DFT results

HSE06 predicts that the neutral point defect V_Ti in TiSi₄C₅ (No. 82) (simulation box of 40 atoms) has an average displacement of first-nearest-neighbor atoms away from the defect site of 0.174 Å and a maximum atomic displacement in the host lattice of 0.174 Å. HSE06 predicts that the neutral point defect V_Br in SrKBr₃ (No. 148) (simulation box of 30 atoms) has an average displacement of first-nearest-neighbor atoms away from the defect site of -0.077 Å and a maximum atomic displacement in the host lattice of 0.201 Å. r2SCAN gives the neutral point defect V_O (site 4 of 4) in NbTaHf₂O₈ (No. 35) (simulation box of 24 atoms) an average displacement of first-nearest-neighbor atoms away from the defect site of -0.342 Å and a maximum atomic displacement in the host lattice of 0.610 Å. r2SCAN gives the neutral point defect V_Sr in PdSrGe₃ (No. 107) (simulation box of 25 atoms) an average displacement of first-nearest-neighbor atoms away from the defect site of -0.035 Å and a maximum atomic displacement in the host lattice of 0.085 Å. r2SCAN gives a neutral N vacancy (next to 3 Ta and 3 W) in TaW2CN2 (P3m1) (24-atom cell) an average displacement of first-nearest-neighbor atoms away from the defect site of -0.011 Å and a maximum atomic displacement in the host lattice of 0.053 Å. r2SCAN predicts that a neutral Hg vacancy in AgHgF6 (P-1) (32-atom cell) has an average displacement of first-nearest-neighbor atoms away from the defect site of 0.247 Å and a maximum atomic displacement in the host lattice of 0.666 Å. r2SCAN predicts that the neutral point defect V_N (site 1 of 3) in AlGa₂N₃ (No. 115) (simulation box of 48 atoms) has an average displacement of first-nearest-neighbor atoms away from the defect site of -0.065 Å and a maximum atomic displacement in the host lattice of 0.075 Å. r2SCAN predicts that a neutral Al-on-In antisite (next to 4 P) in In3AlP3Sb (Pm) (32-atom cell) has an average displacement of first-nearest-neighbor atoms away from the defect site of -0.141 Å and a maximum atomic displacement in the host lattice of 0.147 Å. r2SCAN predicts that the neutral point defect V_In (next to 2 As and 2 P) in ordered InP₀.₇₅As₀.₂₅ (No. 25) (simulation box of 32 atoms) has an average displacement of first-nearest-neighbor atoms away from the defect site of -0.262 Å and a maximum atomic displacement in the host lattice of 0.372 Å. r2SCAN gives the neutral point defect V_O (next to 2 Li and 2 Nb) in NbTaLi₂O₆ (No. 25) (simulation box of 40 atoms) an average displacement of first-nearest-neighbor atoms away from the defect site of 0.672 Å and a maximum atomic displacement in the host lattice of 1.413 Å. r2SCAN gives the neutral point defect V_Pd (next to 1 Co and 11 Pd) in Pd₈Co (No. 139) (simulation box of 27 atoms) an average displacement of first-nearest-neighbor atoms away from the defect site of -0.034 Å and a maximum atomic displacement in the host lattice of 0.064 Å. r2SCAN gives the neutral point defect Ga_Se in GaIn₄Te₃Se₂ (No. 12) (simulation box of 30 atoms) an average displacement of first-nearest-neighbor atoms away from the defect site of -0.120 Å and a maximum atomic displacement in the host lattice of 0.127 Å. r2SCAN gives the neutral point defect V_As (site 1 of 3) in Cu₃AgLa₂As₄ (No. 115) (simulation box of 30 atoms) an average displacement of first-nearest-neighbor atoms away from the defect site of 0.051 Å and a maximum atomic displacement in the host lattice of 0.274 Å. PBEsol predicts that a neutral Pd vacancy (site 1 of 4) in NbFe2Pd9 (P4/mmm) (48-atom cell) (remark: not the ground state) has an average displacement of first-nearest-neighbor atoms away from the defect site of -0.056 Å and a maximum atomic displacement in the host lattice of 0.060 Å. r2SCAN gives the neutral point defect V_Zr in Ga₃RuZr₂ (No. 194) (simulation box of 36 atoms) an average displacement of first-nearest-neighbor atoms away from the defect site of -0.016 Å and a maximum atomic displacement in the host lattice of 0.214 Å. r2SCAN predicts that the neutral point defect Al_Sb in Al₂GaAs₂Sb (No. 44) (simulation box of 30 atoms) has an average displacement of first-nearest-neighbor atoms away from the defect site of -0.089 Å and a maximum atomic displacement in the host lattice of 0.257 Å.